According to AM05, BaAuPb3 [I4mm] has a cell volume of 316.4 Å³ and a number of formula units Z of 2.
According to r2SCAN, Pd8Zn2Si [Immm] has a conventional cell volume (22 atoms) of 325.2 Å³.
According to LAK, CrMoO6 [P4/mmm] has a cell volume of 103.0 Å³, a number of atoms in the cell of 8 and a volume per atom of 12.87 Å³.
According to r²SCAN+rVV10, Mn2CrSbO6 [R3] has a unit cell volume (hexagonal axes) of 334.2 Å³ and a number of formula units Z of 3.
According to PBE, Ga2AlAs3 [P3m1] has a cell volume V of 143.1 Å³ and a number of formula units Z of 1.
At the PBEsol level, NbPt2Al [P4/mmm] shows a volume of the conventional unit cell of 60.08 Å³, a number of formula units Z of 1 and a volume per atom of 15.02 Å³.
At the HSE06 level, Ta5TiFe2 [P-4m2] shows a conventional cell volume of 125.6 Å³, a number of atoms in the cell of 8 and a volume per atom of 15.70 Å³.
At the PBEsol level, FeLiOS [P4/nmm] (remark: not the ground state) shows a unit-cell volume (Z = 2) of 99.99 Å³.
At the PET-OMat-S (machine-learned potential) level, LaAu4 [I4/mmm] shows a cell volume (10 atoms) of 221.2 Å³.
According to PET-OMat-S (machine-learned potential), ordered LaZn0.5Hg0.5 [Fm-3m] has a cell volume V (16 atoms) of 454.8 Å³ and a volume per atom of 28.43 Å³.
According to HSE06, AgCu2Al4 [R-3m] has a conventional cell volume (hexagonal axes, Z = 3) of 354.2 Å³.
According to r2SCAN, K2PbCdF6 [P21/c] has a volume of the conventional unit cell (20 atoms) of 355.4 Å³.
At the PBEsol level, RuRh2 [I4/mmm] shows a cell volume V of 80.66 Å³ and a number of atoms in the cell of 6.
At the PBEsol level, PbSnS2 [R-3m] shows a conventional cell volume (hexagonal axes, Z = 3) of 306.8 Å³ and a volume per atom of 25.57 Å³.
According to r²SCAN+rVV10, Ca2AuBi [Fm-3m] has a cell volume V (Z = 4) of 426.7 Å³.
At the r2SCAN level, Mg3Ir2RhGa3 [P-62m] shows a volume of the conventional unit cell of 139.1 Å³ and a number of formula units Z of 1.
According to PBEsol, TiNbRh4 [F-43m] has a cell volume V (24 atoms) of 362.1 Å³.
According to r2SCAN, YNi2Au3 [Pca21] has a unit-cell volume (24 atoms) of 397.0 Å³.
At the MACE-MPA-0 (machine-learned potential) level, Ba2CuO3 [Immm] shows a cell volume of 210.2 Å³ and a number of atoms in the cell of 12.
According to r²SCAN+rVV10, Sc4SbTe3 [P-3m1] has a unit-cell volume of 201.2 Å³ and a number of formula units Z of 1.
According to PBE, MnP-type platinum silicide has a unit cell volume of 122.9 Å³ and a number of formula units Z of 4.
At the r²SCAN+D3(BJ) level, antimony arsenide [Imm2] shows a cell volume (4 atoms) of 101.6 Å³.
At the r²SCAN+rVV10 level, TlNdTe4 [P4/nbm] shows a volume of the unit cell (Z = 2) of 407.6 Å³.
According to LDA, In2GaP2As [P-3m1] has a unit cell volume (Z = 1) of 116.0 Å³ and a volume per atom of 19.33 Å³.
At the LDA level, V2RhPt [P4/mmm] shows a unit cell volume of 52.88 Å³, a number of formula units Z of 1 and a volume per atom of 13.22 Å³.
According to r2SCAN, A15 V3Ir has a unit-cell volume (Z = 2) of 107.6 Å³.
At the r²SCAN+D3(BJ) level, C5H8Cl8Nb2O5 [P21/c] shows a volume of the conventional unit cell of 1775 Å³ and a number of atoms in the cell of 112.
At the PBE level, TiSiC2 [P3m1] shows a unit cell volume of 141.7 Å³ and a number of formula units Z of 3.
At the OFR2 level, WC-type molybdenum mononitride shows a unit cell volume of 20.07 Å³ and a number of atoms in the cell of 2.
At the r²SCAN+D3(BJ) level, AlPS2Se2 [C2] shows a unit cell volume of 287.4 Å³, a number of formula units Z of 2 and a volume per atom of 23.95 Å³.
At the r2SCAN level, Y5MgCo2 [Immm] shows a unit cell volume of 420.8 Å³, a number of atoms in the cell of 16 and a volume per atom of 26.30 Å³.
According to r2SCAN, NH4MnAs3S6 [R3] has a unit-cell volume (hexagonal axes) of 825.8 Å³ and a number of atoms in the cell of 45.